Calculated properties

Compound, Space group, Theory, Remark, Result
Ba4CaO5, I4/m, DFT-r2SCAN, -, volume of the conventional unit cell 395.3 Å³; number of atoms in the cell 20; volume per atom 19.76 Å³
SrPbPBr, "Pmm2, No. 25", LAK, -, volume of the unit cell (Z = 1) 170.7 Å³
hafnium trisulfide (HfS₃), "P2₁/m, No. 11", r2SCAN+rVV10, -, conventional cell volume (8 atoms) 162.6 Å³; volume per atom 20.33 Å³
Pt₆CuNi₃Al₆, "I4mm, No. 107", EAM (force field), doubtful: it relaxed to a cell whose proportions differ from the given one's by over 8%, volume of the conventional unit cell 456.4 Å³; number of atoms in the cell 32
spinel LiTi₂O₄, -, DFT-PBEsol, -, unit cell volume (56 atoms) 583.9 Å³; volume per atom 10.43 Å³
SnZr₂N₄, "Imma, No. 74", PET-MAD-S 1.6 (machine-learned potential), -, conventional cell volume (28 atoms) 376.2 Å³
4H-Ag, P63/mmc, OFR2, -, conventional cell volume (4 atoms) 67.16 Å³; volume per atom 16.79 Å³
TlRhS₂, "R3m, No. 160", HSEsol+SOC, -, cell volume (hexagonal axes) 235.0 Å³; number of atoms in the cell 12
MoFeP, Pnma, DFT-r2SCAN, -, cell volume V 143.3 Å³; number of atoms in the cell 12
Ti3Te4, R-3m, rVV10, -, "volume of the unit cell (hexagonal axes, Z = 3) 554.7 Å³"
silica (SiO₂), "C2/m, No. 12", SevenNet-0 (machine-learned potential), -, cell volume V (18 atoms) 153.4 Å³
ordered In₀.₄Al₀.₄Ga₀.₂As, "C2, No. 5", MACE-MPA-0 (machine-learned potential), -, volume of the unit cell (20 atoms) 515.6 Å³; volume per atom 25.78 Å³